1. TiO$_{2}$–ZrO$_{2}$ glass (80 mol% TiO$_{2}$, 20 mol% ZrO$_{2}$): r2SCAN+rVV10 (remark: a learned potential made the glass) vibrational entropy at 300 K 2.07 k_B per atom, zero-point energy 73.8 meV/atom
2. Zr$_{0.54}$Y$_{0.46}$O$_{1.64}$N$_{0.09}$ glass: r2SCAN+rVV10 (remark: a learned potential made the glass) vibrational entropy at 300 K 2.41 k_B per atom, zero-point energy 64.0 meV/atom
3. amorphous W57Si31Nb12: r2SCAN (remark: a learned potential made the glass) vibrational entropy at 300 K 3.75 k_B per atom, zero-point energy 37.8 meV/atom
4. non-crystalline Co$_{42}$Fe$_{38}$B$_{20}$ (at.%): r2SCAN (remark: a learned potential made the glass) vibrational entropy at 300 K 3.02 k_B per atom, zero-point energy 48.6 meV/atom
5. Bi$_{2}$O$_{3}$–Nb$_{2}$O$_{5}$–Al$_{2}$O$_{3}$ glass (63 mol% Bi$_{2}$O$_{3}$, 25 mol% Nb$_{2}$O$_{5}$, 12 mol% Al$_{2}$O$_{3}$): r2SCAN+rVV10 (remark: a learned potential made the glass) vibrational entropy at 300 K 3.01 k_B per atom, zero-point energy 60.2 meV/atom
6. HfO$_{2}$–TiO$_{2}$–La$_{2}$O$_{3}$–BaO glass (53.3 mol% HfO$_{2}$, 24.4 mol% TiO$_{2}$, 11.1 mol% La$_{2}$O$_{3}$, 11.1 mol% BaO): r2SCAN+rVV10 (remark: a learned potential made the glass) vibrational entropy at 300 K 2.63 k_B per atom, zero-point energy 64.0 meV/atom
7. amorphous Si44Al33Ca23 oxynitride with 50% N: r2SCAN+rVV10 (remark: a learned potential made the glass) vibrational entropy at 300 K 1.66 k_B per atom, zero-point energy 93.8 meV/atom
8. amorphous Y37Hf33Zr30 oxide: r2SCAN+rVV10 (remark: a learned potential made the glass) vibrational entropy at 300 K 2.44 k_B per atom, zero-point energy 64.6 meV/atom
9. Ga$_{6}$Ge$_{37}$As$_{26}$S$_{31}$ glass (at.%): r2SCAN+rVV10 (remark: a learned potential made the glass) vibrational entropy at 300 K 4.04 k_B per atom, zero-point energy 34.6 meV/atom
10. amorphous Ge35Te44Se21: r2SCAN+rVV10 (remark: a learned potential made the glass) vibrational entropy at 300 K 5.35 k_B per atom, zero-point energy 23.0 meV/atom
11. amorphous Ti55N19Zr14Y12: r2SCAN (remark: a learned potential made the glass; some cells are partly ordered) vibrational entropy at 300 K 3.34 k_B per atom, zero-point energy 45.1 meV/atom
12. Hf$_{0.47}$Si$_{0.31}$Zr$_{0.22}$O$_{1.15}$N$_{0.57}$ glass: r2SCAN+rVV10 (remark: a learned potential made the glass) vibrational entropy at 300 K 2.13 k_B per atom, zero-point energy 79.8 meV/atom
13. Al$_{0.51}$Si$_{0.49}$O$_{1.23}$N$_{0.35}$ glass: r2SCAN+rVV10 (remark: a learned potential made the glass) vibrational entropy at 300 K 1.54 k_B per atom, zero-point energy 99.5 meV/atom
14. Ta$_{2}$O$_{5}$–La$_{2}$O$_{3}$–HfO$_{2}$ glass (82.1 mol% Ta$_{2}$O$_{5}$, 6.6 mol% La$_{2}$O$_{3}$, 11.3 mol% HfO$_{2}$): r2SCAN+rVV10 (remark: a learned potential made the glass) vibrational entropy at 300 K 2.49 k_B per atom, zero-point energy 70.6 meV/atom
15. ZrO$_{2}$–Ta$_{2}$O$_{5}$–Lu$_{2}$O$_{3}$ glass (83.7 mol% ZrO$_{2}$, 12.2 mol% Ta$_{2}$O$_{5}$, 4.1 mol% Lu$_{2}$O$_{3}$): r2SCAN+rVV10 (remark: a learned potential made the glass) vibrational entropy at 300 K 2.32 k_B per atom, zero-point energy 68.7 meV/atom
16. Hf$_{0.54}$Y$_{0.38}$Al$_{0.08}$O$_{1.31}$N$_{0.31}$ glass: r2SCAN+rVV10 (remark: a learned potential made the glass) vibrational entropy at 300 K 2.49 k_B per atom, zero-point energy 66.0 meV/atom
17. SiO$_{2}$–B$_{2}$O$_{3}$–Li$_{2}$O glass (58.2 mol% SiO$_{2}$, 24.1 mol% B$_{2}$O$_{3}$, 17.7 mol% Li$_{2}$O): r2SCAN+rVV10 (remark: a learned potential made the glass) vibrational entropy at 300 K 1.67 k_B per atom, zero-point energy 108 meV/atom
18. Ge$_{30}$Sb$_{21}$Se$_{26}$S$_{23}$ glass (at.%): r2SCAN+rVV10 (remark: a learned potential made the glass) vibrational entropy at 300 K 4.67 k_B per atom, zero-point energy 29.1 meV/atom
19. In$_{2}$O$_{3}$–SnO$_{2}$–GeO$_{2}$ glass (24.2 mol% In$_{2}$O$_{3}$, 48.4 mol% SnO$_{2}$, 27.3 mol% GeO$_{2}$): r2SCAN+rVV10 (remark: a learned potential made the glass) vibrational entropy at 300 K 2.42 k_B per atom, zero-point energy 68.5 meV/atom
20. non-crystalline Co$_{58}$Nb$_{16}$Si$_{16}$B$_{10}$ (at.%): r2SCAN (remark: a learned potential made the glass) vibrational entropy at 300 K 3.12 k_B per atom, zero-point energy 45.9 meV/atom
21. amorphous Ge19Se55Te26: r2SCAN+rVV10 (remark: a learned potential made the glass) vibrational entropy at 300 K 5.27 k_B per atom, zero-point energy 24.7 meV/atom
22. ZrO$_{2}$–TiO$_{2}$–HfO$_{2}$ glass (51 mol% ZrO$_{2}$, 39 mol% TiO$_{2}$, 10 mol% HfO$_{2}$): r2SCAN+rVV10 (remark: a learned potential made the glass) vibrational entropy at 300 K 2.16 k_B per atom, zero-point energy 71.3 meV/atom
23. C$_{38}$H$_{30}$Si$_{32}$ glass (density 2.002 g/cm³): r2SCAN+rVV10 (remark: a learned potential made the glass) vibrational entropy at 300 K 1.048 k_B per atom, zero-point energy 153 meV/atom
24. ZnO–SnO$_{2}$–Al$_{2}$O$_{3}$ glass (63.2 mol% ZnO, 33.2 mol% SnO$_{2}$, 3.6 mol% Al$_{2}$O$_{3}$): r2SCAN+rVV10 (remark: a learned potential made the glass) vibrational entropy at 300 K 2.56 k_B per atom, zero-point energy 64.2 meV/atom
25. B$_{47}$C$_{7}$N$_{46}$ glass (at.%, density 3.114 g/cm³): r2SCAN+rVV10 (remark: a learned potential made the glass; the glass is under strong stress) vibrational entropy at 300 K 0.618 k_B per atom, zero-point energy 152 meV/atom
26. Ge$_{31}$Sb$_{23}$Te$_{21}$Se$_{25}$ glass (at.%): r2SCAN+rVV10 (remark: a learned potential made the glass) vibrational entropy at 300 K 5.32 k_B per atom, zero-point energy 22.4 meV/atom
27. amorphous Co47B27Fe13Hf13: r2SCAN (remark: a learned potential made the glass) vibrational entropy at 300 K 3.03 k_B per atom, zero-point energy 51.4 meV/atom
28. Ge$_{21}$Sb$_{25}$Se$_{54}$ glass (at.%): r2SCAN+rVV10 (remark: a learned potential made the glass) vibrational entropy at 300 K 5.14 k_B per atom, zero-point energy 24.3 meV/atom
29. non-crystalline Mo$_{58}$Ti$_{16}$Al$_{14}$Nb$_{12}$ (at.%): r2SCAN (remark: a learned potential made the glass; some cells are partly ordered) vibrational entropy at 300 K 3.78 k_B per atom, zero-point energy 34.8 meV/atom
30. amorphous Al52Ta18Ti17Si13 oxide: r2SCAN+rVV10 (remark: a learned potential made the glass) vibrational entropy at 300 K 1.84 k_B per atom, zero-point energy 86.3 meV/atom
31. La$_{2}$O$_{3}$–TiO$_{2}$–ZrO$_{2}$–Ta$_{2}$O$_{5}$ glass (44.4 mol% La$_{2}$O$_{3}$, 37 mol% TiO$_{2}$, 14.8 mol% ZrO$_{2}$, 3.7 mol% Ta$_{2}$O$_{5}$): r2SCAN+rVV10 (remark: a learned potential made the glass) vibrational entropy at 300 K 2.75 k_B per atom, zero-point energy 59.6 meV/atom
32. amorphous Ti71Nb29 oxide: r2SCAN+rVV10 (remark: a learned potential made the glass) vibrational entropy at 300 K 2.14 k_B per atom, zero-point energy 73.8 meV/atom